We ran r2SCAN on SrZr2NbN5 (space group P21/c) and found that its energy relative to competing phases is -36 meV per atom and its cohesive energy is 6.40 eV per atom.
We ran r2SCAN+rVV10 on the platinum molybdenum oxide PtMoO5 (space group P-1) and found that its energy relative to competing phases is 22 meV per atom.
We ran r2SCAN on Zn2ZrGeN4 (space group Pc) and found that its energy relative to competing phases is 19 meV per atom.
When the lutetium telluride LuTe3 (space group P-1) is calculated with r2SCAN+D4, the energy relative to competing phases is 108 meV per atom and the DOS(E_F) is 0.19 per eV per atom.
When Sr2Bi2O2S3 (space group C2/m) is calculated with r2SCAN+rVV10 (remark: with spin-orbit coupling), the energy relative to competing phases is 46 meV per atom.
We ran r2SCAN on Zr6CN2 (space group P-31m) and found that its energy relative to competing phases is 42 meV per atom and its DOS(E_F) is 0.51 per eV per atom.
We ran r2SCAN+rVV10 on Hf2SiAsTe2 (space group P-4m2) (remark: with spin-orbit coupling) and found that its energy relative to competing phases is 43 meV per atom.
We ran r2SCAN on the barium nickel phosphide BaNi2P4 (space group Cccm) and found that its energy relative to competing phases is 23 meV per atom and its DOS(E_F) is 0.37 per eV per atom.
When the scandium titanium nitride ScTi2N2 (space group R-3m) is calculated with r2SCAN, the energy relative to competing phases is 48 meV per atom and the DOS(E_F) is 0.55 per eV per atom.